We ran r2SCAN+rVV10 with HSE06 band edges on Fm-3m RbBr(100) on Pbam Pb3O4(100) and found that its valence offset (film less substrate) is -0.72 eV and its conduction offset (film less substrate) is 2.89 eV. We ran r2SCAN+rVV10 with HSE06 band edges on Fm-3m CaF2(110) on Pnma Sb2Se3(101) and found that its valence offset (film less substrate) is -3.69 eV and its conduction offset (film less substrate) is 4.46 eV. When I4/mmm Ba4Sb2O(001) on Pnma CaTiO3(010) is calculated with r2SCAN+rVV10 with HSE06 band edges, the valence offset (film less substrate) is 3.48 eV and the conduction offset (film less substrate) is 0.51 eV. When R-3m Tl2O(0001) on P63/mmc MoTe2(0001) is calculated with r2SCAN+rVV10 with HSE06 band edges, the valence offset (film less substrate) is -0.107 eV and the conduction offset (film less substrate) is -0.352 eV. When F-43m ZnS(110) on C2/c SnNb2O6(100) is calculated with r2SCAN+rVV10 with HSE06 band edges, the valence offset (film less substrate) is 0.237 eV and the conduction offset (film less substrate) is 1.16 eV. When bismuth vanadate (010) [Pbcn] covered by zirconia(100) [Pca2_1] is calculated with r2SCAN+rVV10 with HSE06 band edges, the valence offset (film less substrate) is -0.384 eV and the conduction offset (film less substrate) is 1.57 eV. We ran r2SCAN+rVV10 with HSE06 band edges on gallium fluoride (01-12) [R-3c] covered by Zr3GeO8(001) [I-42m] and found that its valence offset (film less substrate) is 2.70 eV and its conduction offset (film less substrate) is 0.650 eV. We ran r2SCAN+rVV10 with HSE06 band edges on vanadium pentoxide (001) [P2_1/m] covered by KSmS2(0001) [R-3m] (remark: 4f levels left out) and found that its valence offset (film less substrate) is 2.20 eV and its conduction offset (film less substrate) is 2.46 eV. We ran r2SCAN+rVV10 with HSE06 band edges on Fm-3m MgO(100) on P-4m2 InGaAs2(100) [zincblende (110)], fit 2 and found that its valence offset (film less substrate) is -2.29 eV and its conduction offset (film less substrate) is 3.85 eV. We ran r2SCAN+rVV10 with HSE06 band edges on lithium niobate (11-20) [R3c] covered by lithium tantalate (11-20) [R3c] and found that its valence offset (film less substrate) is 0.08 eV and its conduction offset (film less substrate) is 0.28 eV. When strontium selenide (100) [Fm-3m] covered by Cs2HgO2(001) [I4/mmm] is calculated with r2SCAN+rVV10 with HSE06 band edges, the valence offset (film less substrate) is -2.25 eV and the conduction offset (film less substrate) is -1.79 eV. We ran r2SCAN+rVV10 with HSE06 band edges on P-3m1 La2O3(01-11) on R-3m RbHoS2(11-20), fit 2 (remark: 4f levels left out) and found that its valence offset (film less substrate) is -1.29 eV and its conduction offset (film less substrate) is 0.833 eV. We ran r2SCAN+rVV10 with HSE06 band edges on Sr3P4(010) [Fdd2] covered by molybdenum trioxide (100) [Pnma] and found that its valence offset (film less substrate) is -2.14 eV and its conduction offset (film less substrate) is -0.43 eV. We ran DFT-HSE06 on boron arsenide (100) [F-43m] covered by beryllium sulfide (100) [F-43m], lattice match 3 (remark: this method missed its lab check) and found that its valence offset (film less substrate) is -1.77 eV. When P4/nmm PrOCl(001) on I4/mmm Bi2O2Se(103) is calculated with r2SCAN+rVV10 with HSE06 band edges (remark: 4f levels left out), the valence offset (film less substrate) is -2.03 eV. When CZTS(001) [I-4] covered by calcium molybdate (001) [I4_1/a], lattice match 2 is calculated with r2SCAN+rVV10 with HSE06 band edges, the valence offset (film less substrate) is -3.41 eV and the conduction offset (film less substrate) is 0.0809 eV.